DFT results

When LiTlPbO4 in Imma is calculated with r2SCAN, the energy above the ground-state hull is 24 meV per atom, the E_coh is 3.69 eV per atom, the ρ is 7.98 g/cm3 and the formation energy per atom including spin-orbit coupling is -1.093 eV per atom.
When Ga2Al4As3Sb3 in P3m1 is calculated with HSE06 (remark: doubtful: it includes the strain energy of another functional's geometry), the formation enthalpy is -0.4 eV per atom.